- francisite-type ErCu3O8Se2Cl: r²SCAN erbium phonon band centre 118 cm^-1, copper phonon band centre 201 cm^-1, selenium phonon band centre 262 cm^-1, chlorine phonon band centre 93 cm^-1, oxygen phonon band centre 454 cm^-1
- CuAlTeSe [#9]: r²SCAN copper phonon band centre 117 cm^-1, aluminum phonon band centre 292 cm^-1, tellurium phonon band centre 119 cm^-1, selenium phonon band centre 156 cm^-1
- ordered Ga<sub>0.5</sub>Al<sub>1.5</sub>O<sub>3</sub> [#2]: r²SCAN gallium phonon band centre 265 cm^-1, aluminum phonon band centre 437 cm^-1, oxygen phonon band centre 526 cm^-1
- Ca<sub>2</sub>YAgS<sub>4</sub> [#10]: r²SCAN silver phonon band centre 38 cm^-1, calcium phonon band centre 185 cm^-1, yttrium phonon band centre 139 cm^-1, sulfur phonon band centre 214 cm^-1
- β-gallium monosulfide [#194]: r²SCAN+rVV10 gallium phonon band centre 177 cm^-1, sulfur phonon band centre 267 cm^-1
- TlSmW2O8 [C2/c]: r²SCAN thallium phonon band centre 50 cm^-1, samarium phonon band centre 137 cm^-1, tungsten phonon band centre 201 cm^-1, oxygen phonon band centre 456 cm^-1
- CaZn(TeO<sub>3</sub>)<sub>2</sub> [#15]: r²SCAN+rVV10 calcium phonon band centre 214 cm^-1, zinc phonon band centre 185 cm^-1, tellurium phonon band centre 182 cm^-1, oxygen phonon band centre 410 cm^-1
- MgP<sub>2</sub>O<sub>6</sub> (magnesium metaphosphate) [#15]: r²SCAN magnesium phonon band centre 319 cm^-1, phosphorus phonon band centre 648 cm^-1, oxygen phonon band centre 541 cm^-1